DFT results

V2Ni3Pd2 [C2/m] by DFT-r2SCAN -> plasma energy ħω_p 2.40 eV, square root of the mean-square Fermi velocity 2.05 ×10⁵ m/s, ρ_0 × λ 19.6 ×10⁻¹⁶ Ω m², ω_p,min 1.98 eV, ħω_p (max) 2.64 eV, best-axis ρλ 16.2 ×10⁻¹⁶ Ω m²